| crystal | space group | method | lowest optical phonon at the zone centre (negative if imaginary) [cm⁻¹] |
|---|---|---|---|
| hcp Hf | P63/mmc | LDA | 72.31 |
| Mo3NbN4 | P-6m2, #187 | r2SCAN | 129.9 |